DFT results

[r²SCAN with HSE06 band edges] Ba2BN2F (space group Pnma, orthorhombic), N_{B} (remark: further charges may be stable): (2+/0) charge transition level above the VBM = 1.45 eV, (2+/0) charge transition level below the CBM = 2.24 eV, (0/1-) charge transition level above the VBM = 3.08 eV, (0/1-) charge transition level below the CBM = 0.61 eV, (1-/2-) charge transition level above the VBM = 3.36 eV, (1-/2-) charge transition level below the CBM = 0.33 eV
[r²SCAN+D3(BJ)] In2Sb2S3Te3 (space group P2/m, monoclinic), using the Bi2Sb2S3Te3 cell parameters: mean NN distance = 2.740 Å, average In-site bond length (6 nearest neighbors) = 2.868 Å
[r2SCAN] MoWGe2Si2 (space group C2/m): heat of formation = -0.16 eV/atom
[r2SCAN] PdCu2Zn6 (space group P-62m, hexagonal): C11 = 201 GPa, C12 = 105 GPa, C13 = 78.3 GPa, C33 = 183 GPa, C44 = 13.9 GPa
[r2SCAN] Ca2Ni3PtSn4 (space group P-4m2, tetragonal): mean net atomic charge of Ca from Bader analysis = 1.43 e, mean net atomic charge of Ni from Bader analysis = -0.57 e, mean net atomic charge of Pt from Bader analysis = -1.24 e, mean net atomic charge of Sn from Bader analysis = 0.02 e
[r2SCAN] TiRh4Pt4 (space group Cm, monoclinic): DOS(E_F) = 1.02 per eV per atom
[r2SCAN] Zr2IrGe (space group P21/m, monoclinic): 4d-projected electron count per Zr site in the occupied bands = 3.0, normalized first moment of the occupied Zr 4d projected density of states about E_F = -2.44 eV, 5d-projected electron count per Ir site in the occupied bands = 7.9, normalized first moment of the occupied Ir 5d projected density of states about E_F = -3.34 eV, 4s-projected electron count per Ge site in the occupied bands = 1.4, normalized first moment of the occupied Ge 4s projected density of states about E_F = -9.14 eV
[r²SCAN+U] Fe3Cr2V(PO4)6 (space group P1): mean net atomic charge of Fe from Bader analysis = 2.04 e, mean net atomic charge of Cr from Bader analysis = 2.00 e, mean net atomic charge of V from Bader analysis = 2.07 e, mean net atomic charge of P from Bader analysis = 3.90 e, mean net atomic charge of O from Bader analysis = -1.48 e
[HISS+SOC] BaCa2Al (space group P4/mmm, tetragonal): calculated band gap = 0.00 eV
[r2SCAN] Ba2PtIn (space group Amm2, orthorhombic): main component V_zz of the EFG tensor at In = -1.82 ×10²¹ V/m², In quadrupolar asymmetry parameter η_Q = 0.11, absolute value of the nuclear quadrupole coupling constant of indium = 33.9 MHz, highest NQR transition frequency for In = 5.65 MHz
[r2SCAN] LaRhAuGe2 (space group P4/nmm, tetragonal): shear modulus G = 40.1 GPa, modulus of elasticity in tension = 108 GPa, Poisson's ratio ν = 0.35, D_calc = 9.80 g/cc, bulk modulus under hydrostatic loading = 121 GPa, A_U = 1.0
[r²SCAN+rVV10 with HSE06 band edges] sulvanite-type Cu3VTe4 (space group P-43m, cubic), v_{V} (remark: further charges may be stable): (1+/0) charge transition level above the VBM = 0.22 eV, (1+/0) charge transition level below the CBM = 0.88 eV, (0/1-) charge transition level above the VBM = 0.53 eV, (0/1-) charge transition level below the CBM = 0.56 eV, (1-/2-) charge transition level above the VBM = 0.80 eV, (1-/2-) charge transition level below the CBM = 0.30 eV
[PBEsol] WNb2VC4 (space group Pmm2, orthorhombic): lowest ω_opt(Γ) (< 0 if imaginary) = 148.7 cm⁻¹, electron-phonon coupling strength λ = 1.061, electronic mean free path ℓ at 300 K = 1.730 nm
[r²SCAN+rVV10 and r²SCAN] Rb4Al2S5 (space group Pna21, orthorhombic) (remark: signs depend on the cell's orientation): piezo constant e15 = -0.23 C/m2, piezo constant e24 = -0.13 C/m2, piezo constant e31 = -0.03 C/m2, piezo constant e32 = -0.13 C/m2, piezo constant e33 = 0.08 C/m2
[r2SCAN] Fe7Ga3 (space group C2/m, monoclinic): minimum swap energy ΔE_swap over pairs of unlike atoms = 0.51 eV
[r²SCAN+rVV10] F-43m AlAs(110) on Fd-3m Gd2Ti2O7(110): work of separation (WoS) = 0.553 J m⁻², minimum distance across the interface d_min = 1.76 Å, interface dipole (ID) = 0.796 eV
[r2SCAN] Cu4AgZn5 (space group P4/mmm, tetragonal): perceptual lightness L* = 88, a* (CIELAB colour) = 16, CIE b* = 29, C* = 33
[derived from HSE06, and from the study of self-trapping (r²SCAN, with the carrier's self-interaction removed), with any spin-orbit correction] dolomite-type BaSn(BO3)2: calculated E_g (incl. any SOC shift) − small electron polaron level depth = 3.22 eV
[PET-OMat-S (machine-learned potential)] KNa2Au3AsP (space group P1, triclinic): heat of formation = -0.46 eV/atom
[r²SCAN+rVV10] Sb8Se3 (space group R-3m, rhombohedral): compression modulus = 38 GPa
[r²SCAN+rVV10] SrLa4Y3Te8 (space group R-3m, rhombohedral): λ_dip (reflectance) = 500 nm, reflectance at the dip minimum = 9 %
[PBEsol] Nb3Mo3SnGe (space group R3, rhombohedral): mean density of states in a window of roughly ±0.2 eV centred on E_F = 0.403 states/eV per atom
[r2SCAN] Sc2CoPt (space group P4/mmm, tetragonal): absolute value of the nuclear quadrupole coupling constant of cobalt = 13.4 MHz, highest NQR transition frequency for Co = 2.87 MHz
[r2SCAN] IrPd3In4 (space group P4/mmm): heat of formation = -0.46 eV/atom